First-principles data

Sr<sub>2</sub>AuAl<sub>7</sub> (P-4m2) | OFR2 | N(E) within ~0.2 eV of E<sub>F</sub>: 0.232 states/eV per atom
InTi<sub>5</sub>S<sub>8</sub> (C2/m) | DFT (r2SCAN) | logarithmic volume derivative of the magnetic moment: 4.09 | hydrostatic bulk modulus: 63.2 GPa